Simulation summary

CuAgCdSiTe4 (C2)
functional: PET-OMat-S (machine-learned potential)
unit cell volume (16 atoms): 487.3 Å³

SrYZn2Ga2 (P-3m1)
functional: SevenNet-l3i5 (machine-learned potential)
unit cell volume: 136.9 Å³
number of formula units Z: 1

NbReS3Se (#156)
functional: HSE06+D3(BJ)
unit cell volume: 105.3 Å³
number of formula units Z: 1

C6H10ClNPbS2 (#2)
functional: r2SCAN+D3(BJ)
unit cell volume: 488.9 Å³
number of formula units Z: 2

In7GaTeSe7 (P3m1)
functional: PET-MAD-S 1.6+D3(BJ) (machine-learned potential)
unit cell volume: 469.1 Å³
number of atoms in the cell: 16

Na3SnBi2 (#74)
functional: r2SCAN+rVV10
unit cell volume (24 atoms): 659.8 Å³

Li4SrSe2Br2 (#123)
functional: DFT (PBE)
unit cell volume (Z = 1): 234.8 Å³
volume per atom: 26.09 Å³

NiAs-type RhBi (P63/mmc)
functional: SevenNet-l3i5 (machine-learned potential)
unit cell volume: 86.77 Å³
number of atoms in the cell: 4

IrRh2NiAl4 (Amm2)
functional: DFT (PBEsol)
unit cell volume: 207.2 Å³
number of formula units Z: 2

Ti3CuAu2 (#51)
functional: DFT (PBEsol)
unit cell volume: 184.7 Å³
number of atoms in the cell: 12

Eu6O5Br4 (#115)
functional: DFT (PBE)
unit cell volume (Z = 1): 361.2 Å³
volume per atom: 24.08 Å³

NbPt4Se8Te2 (#156)
functional: rVV10
unit cell volume: 349.3 Å³
number of atoms in the cell: 15

Ti2NbGe6 (C222)
functional: DFT (r2SCAN)
unit cell volume: 286.0 Å³
number of formula units Z: 2
volume per atom: 15.89 Å³

GaBP2 (#115)
functional: PET-OMAD-S (machine-learned potential)
unit cell volume: 61.66 Å³
number of formula units Z: 1

Li2IrTlH6 (#148)
functional: r2SCAN+rVV10
unit cell volume (hexagonal axes): 345.6 Å³
number of formula units Z: 3

Cd3Se2S (Cc)
functional: r2SCAN+rVV10
unit cell volume (24 atoms): 653.0 Å³

NbMoW5 (#8)
functional: DFT (r2SCAN)
unit cell volume (Z = 2): 226.3 Å³
volume per atom: 16.16 Å³

TaW2 (#227)
functional: hybrid DFT (HSE06)
unit cell volume: 412.8 Å³
number of formula units Z: 8

Ta2MoAl7Co (Cm)
functional: HISS
unit cell volume (Z = 2): 326.9 Å³

GeBrCl4 (#147)
functional: r2SCAN+rVV10
unit cell volume: 436.9 Å³
number of atoms in the cell: 12
volume per atom: 36.41 Å³

TaNbSi3C5 (P3m1)
functional: PET-OMat-S (machine-learned potential)
unit cell volume (Z = 1): 120.6 Å³

Fe3B4 (#71)
functional: DFT (r2SCAN)
unit cell volume (14 atoms): 108.2 Å³

Zr2CoAu (#38)
functional: DFT (r2SCAN)
unit cell volume (Z = 2): 148.6 Å³

strontium tetraborate (#31)
functional: BLYP
unit cell volume: 212.4 Å³
number of formula units Z: 2
volume per atom: 8.850 Å³

SrMg2As2 (#164)
functional: DFT (PBE)
unit cell volume (5 atoms): 128.6 Å³

Ga3Ni2 (#164)
functional: DFT (PBEsol)
unit cell volume (Z = 1): 67.50 Å³

CaB2S4 (#66)
functional: DFT (PBEsol)
unit cell volume (28 atoms): 486.7 Å³
volume per atom: 17.38 Å³

C15 YIr2
functional: DFT (r2SCAN)
unit cell volume: 428.4 Å³
number of atoms in the cell: 24
volume per atom: 17.85 Å³

In4PN2Sb (Pm)
functional: r2SCAN+SOC
unit cell volume: 173.3 Å³
number of formula units Z: 1

TiCo5Si2 (#123)
functional: DFT (r2SCAN)
unit cell volume: 89.36 Å³
number of atoms in the cell: 8

Y2ZnP2Br2 (#160)
functional: PET-OMat-S (machine-learned potential)
unit cell volume (hexagonal axes, Z = 6): 1180 Å³

BaSrZr2O6 (Fm-3m)
functional: PET-OMAD-S (machine-learned potential)
unit cell volume: 574.4 Å³
number of formula units Z: 4